monoclinic BiRhSe [P2₁/c]; DFT (r2SCAN); E_above_hull: 35 meV/atom; cohesion energy: 3.86 eV per atom; D(EF): 0.19 per eV per atom; band-structure Sommerfeld coefficient γ_band: 1.35 mJ/(mol K²); density: 9.82 g/cm³; formation energy with SOC: -0.409 eV per atom [experiment: BiRhSe (pyrite type, P213): density 10.47 g/cm³ (298 K, ordered, X-ray density)]
trigonal CaIn₂Ge₂ [P3̄m1]; DFT (r2SCAN); E_above_hull: 0.0 meV/atom; cohesion energy: 3.30 eV per atom; D(EF): 0.09 per eV per atom; band-structure Sommerfeld coefficient γ_band: 1.05 mJ/(mol K²); density: 5.50 g/cm³
HfZr3Ru4 [R-3m]; DFT (r2SCAN); E_above_hull: 0.0 meV/atom; cohesion energy: 6.83 eV per atom; D(EF): 0.22 per eV per atom; band-structure Sommerfeld coefficient γ_band: 4.08 mJ/(mol K²); density: 10.34 g/cm³; formation energy with SOC: -0.757 eV per atom
TlCuPaSe4 [P21/m]; r2SCAN+rVV10; E_above_hull: 0.0 meV/atom; cohesion energy: 4.41 eV per atom; D(EF): 0.13 per eV per atom; band-structure Sommerfeld coefficient γ_band: 2.10 mJ/(mol K²); density: 7.83 g/cm³; formation energy with SOC: -0.944 eV per atom